Simulation summary

Formula; Symmetry; Case; Functional; Remark; Result
CrNb12O12; Im-3m; -; r²SCAN; -; volume 12.3 Å³ per atom
CaYO4B; Pnma; -; r²SCAN; -; bulk modulus 102 GPa
ordered Zr0.25Ti0.75Se2; Cm; -; PBEsol; -; volume 20.5 Å³ per atom
ordered Sn0.1Si0.9; R3m; -; PET-MAD-S 1.6 (machine-learned potential); -; "elastic constant C44 43.30 GPa; Poisson's ratio (Hill average) 0.246; Vickers hardness (empirical estimate) 7.375 GPa; longitudinal speed of sound in a polycrystal 7.101 km/s; transverse speed of sound in a polycrystal 4.122 km/s; elastic Debye temperature 490.0 K"
AuRh2La2; Cmmm; -; r²SCAN; -; "density 9.73 g/cm³; energy above competing phases 8 meV/atom; cohesive energy 5.23 eV/atom; states at Fermi level 0.55 per eV per atom"
MnNaRb2O4; P21/m; -; r²SCAN+U and HSE06; -; static dielectric constant 7.7
La2Si2O7; C2/m; -; r²SCAN; elastically unstable; elastic constant (C46) 43.7 GPa
Na4GeSe4·14H2O; C2; -; r²SCAN+rVV10; -; "gap slope with pressure 83.7 meV/GPa; computed gap slope with log volume -1.91 eV; computed least direct gap slope with log volume -2.27 eV; hydrostatic bulk modulus 22.8 GPa"
RuCoF6; R-3; (0001) surface plane, outermost layer a half-occupied layer of Co, subsurface 3 F; r²SCAN+U; -; surface energy 0.56 J/m²
lead(II) sulfide; Pnma; negative charge carriers (e⁻); HSE06 + SOC; -; "Seebeck coefficient at 300 K (doping 1e+18 per cm³) -436 μV/K; Seebeck coefficient at 300 K (doping 1e+19 per cm³) -250 μV/K; Seebeck coefficient at 300 K (doping 1e+20 per cm³) -105 μV/K; Seebeck coefficient at 300 K (doping 1e+21 per cm³) -56 μV/K"
BiZn2Y5; I4/mcm; palladium atom occupying a zinc lattice site, 1 out of 8; BEEF-vdW; -; density of states within about 0.4 eV of the Fermi level 0.981 states/eV per atom
Mo2CrLiO8; P-1; -; r²SCAN+U; -; "elastic constant (C11) 173 GPa; elastic constant (C12) 53.5 GPa; elastic constant (C13) 31.3 GPa; elastic constant (C22) 161 GPa; elastic constant (C23) 54.0 GPa; elastic constant (C33) 68.3 GPa"
Sc8La8SbAsSe20Br2; P1; -; r²SCAN; -; volume 26.4 Å³ per atom
ordered Ga0.75Al0.25P0.5Sb0.5; R3m; -2.4% strain applied along the [11-20] axis; r²SCAN; -; lowest optical phonon at the zone centre (negative if imaginary) 42.15 cm⁻¹
ZrZnGe; Pnma; -; r²SCAN; -; states at the Fermi level 0.13 per eV per atom
ZnSbF5; Cc; -; HSE06; -; "computed least direct gap 5.46 eV; computed band gap with spin-orbit coupling 5.35 eV; computed least direct gap with spin-orbit coupling 5.44 eV"